Crystal; Symmetry; experiment; Theory; Result
cubic barium neptunium oxide Ba6NpO8; Fm-3m; -; r2SCAN+U; magnetisation 0.11 T
hexagonal intermetallic Co6IrPt; P-6m2; -; DFT-r2SCAN; "magnetisation 1.53 T; spin polarisation at Fermi level -62 %"
AgGa3(BO3)4; R32; -; DFT-r2SCAN; "magnetisation 0.12 T; spin polarisation at Fermi level -100 %"
orthorhombic gallium chromium telluride GaCrTe3; Pnma; -; r2SCAN+rVV10; magnetisation 0.24 T
tetragonal barium iron oxide Ba3Fe2O7; I4/mmm; -; r2SCAN+U; "magnetisation 0.56 T; spin polarisation at Fermi level 100 %"
tetragonal intermetallic CrRhPd6; P4/mmm; -; DFT-r2SCAN; "magnetisation 0.11 T; spin polarisation at Fermi level 62 %"
full-Heusler Pd2MnSb; -; saturation moment per atom = 1.1 μB (L2_1 Heusler); DFT-r2SCAN; "magnetisation 0.78 T; spin polarisation at Fermi level -8 %"
monoclinic titanium vanadium oxide TiVO4; C2/m; -; r2SCAN+U; magnetisation 0.17 T
tetragonal intermetallic HfTi4Bi4; I4/m; -; DFT-r2SCAN; "magnetisation 0.24 T; spin polarisation at Fermi level 38 %"
Sc4GaSnO; Cmcm; -; DFT-r2SCAN; "magnetisation 0.085 T; spin polarisation at Fermi level 78 %"
hexagonal intermetallic Hf2CuAl3; P63/mmc; -; DFT-r2SCAN; "magnetisation 0.14 T; spin polarisation at Fermi level -12 %"
tetragonal intermetallic SrCa2LaCo; P4/mmm; -; DFT-r2SCAN; "magnetisation 0.039 T; spin polarisation at Fermi level -10 %"
Tl2YNpCl8; P2/m; -; r2SCAN+U; magnetisation 0.11 T
monoclinic copper rhodium bromide Cu5RhBr12; C2/m; -; r2SCAN+U+rVV10; "magnetisation 0.11 T; spin polarisation at Fermi level -100 %"
tetragonal intermetallic ScFe4Ga8; I4/mmm; -; DFT-r2SCAN; "magnetisation 0.51 T; spin polarisation at Fermi level -35 %"
triclinic C38H30CuN4O4; P-1; -; r2SCAN+rVV10; magnetisation 0.016 T
orthorhombic intermetallic Rh3Pt5; Cmmm; -; DFT-r2SCAN; "magnetisation 0.36 T; spin polarisation at Fermi level 20 %"
tetragonal TlCrBrCl2; P4/mmm; -; r2SCAN+U+rVV10; "magnetisation 0.37 T; spin polarisation at Fermi level 100 %"
hexagonal hafnium zirconium manganese telluride Hf3Zr3MnTe2; P-62m; -; DFT-r2SCAN; "magnetisation 0.15 T; spin polarisation at Fermi level -4 %"
Mn5CuAl6; Cmmm; -; DFT-r2SCAN; "magnetisation 0.20 T; spin polarisation at Fermi level -15 %"
trigonal rubidium silver chromium chloride Rb3Ag2CrCl9; P-3m1; -; r2SCAN+U+rVV10; "magnetisation 0.12 T; spin polarisation at Fermi level -94 %"
hexagonal intermetallic Ni6CuZn; P-6m2; -; DFT-r2SCAN; "magnetisation 0.44 T; spin polarisation at Fermi level -48 %"
hexagonal intermetallic VCo3; P63/mmc; -; DFT-r2SCAN; "magnetisation 0.51 T; spin polarisation at Fermi level -91 %"
rhombohedral iron palladium nitride Fe6Pd12N; R-3m; -; DFT-r2SCAN; "magnetisation 1.07 T; spin polarisation at Fermi level -52 %"
hexagonal intermetallic TiNiGa; P-6m2; -; DFT-r2SCAN; "magnetisation 0.25 T; spin polarisation at Fermi level 21 %"
cubic intermetallic Ba12Pd6Au; Im-3; -; DFT-r2SCAN; "magnetisation 0.040 T; spin polarisation at Fermi level 3 %"
triclinic C6H16Cl6N4O4Re; P-1; -; r2SCAN+rVV10; magnetisation 0.083 T
monoclinic intermetallic La3Ga3Al; C2/m; -; DFT-r2SCAN; "magnetisation 0.058 T; spin polarisation at Fermi level 25 %"
tetragonal intermetallic Ba4MgAg; P4/mmm; -; DFT-r2SCAN; "magnetisation 0.034 T; spin polarisation at Fermi level 1 %"
monoclinic intermetallic BaSr6Ca2; C2/m; -; DFT-r2SCAN; "magnetisation 0.017 T; spin polarisation at Fermi level -12 %"
tetragonal intermetallic MnAuAl; P4/mmm; -; DFT-r2SCAN; "magnetisation 0.93 T; spin polarisation at Fermi level -19 %"
tetragonal barium tin vanadium oxide Ba4Sn3VO12; I4/mmm; -; r2SCAN+U; magnetisation 0.043 T